We ran r²SCAN on Cu6ZnO8 (Fm-3m) and found that its heat of formation is -0.8 eV atom⁻¹.
We ran r2SCAN+U on VCrSrO5 (C2/c) (remark: elastically unstable) and found that its C44 is 6.9 GPa, its C55 is 64.6 GPa, its C66 is 37.3 GPa, its C15 is 40.4 GPa, its C25 is -4.4 GPa and its C35 is -22.7 GPa.
When CrHf2Si2 (C2/m) is calculated with r2SCAN + SOC, the μ_orb of Cr (spins ∥ [0.88 0 1]) is -0.036 μB and the orbital magnetic moment of chromium with spins along the b axis is -0.041 μB.
We ran r2SCAN+rVV10 shifted to the HSE06 gap on C12H10Cl2N6S2Zn (C2/c) and found that its long-wavelength refractive index is 1.94, its electronic dielectric constant is 3.75, its RI at 589 nm is 2.04, its double refraction at long wavelengths is 0.328, its 589 nm birefringence is 0.391 and its Abbe number is 11.
When Ra2PoF8 (Imm2) is calculated with r²SCAN, the electron effective mass along [100] is 2.0 m₀, the effective mass of electrons along the crystallographic c axis is 2.8 m₀ and the effective mass of electrons along the crystallographic b axis is 22 m₀.
We ran r²SCAN on PuPbNa2S4 (P2/m) and found that its m_e* is 5.30 m₀.
We ran r2SCAN+rVV10 on SnEuCs2Cl6 (Fm-3m) and found that its main component V_zz of the EFG tensor at Cs is 0.00 ×10²¹ V/m², its main component V_zz of the EFG tensor at Eu is 0.00 ×10²¹ V/m², its main component V_zz of the EFG tensor at Sn is 0.00 ×10²¹ V/m², its main component V_zz of the EFG tensor at Cl is 4.93 ×10²¹ V/m², its asymmetry parameter η of the Cl EFG tensor is 0.00 and its absolute value of the nuclear quadrupole coupling constant of chlorine is 9.75 MHz.
When CrS2O8 (R3) is calculated with r2SCAN+U, the volume is 12 A^3/atom.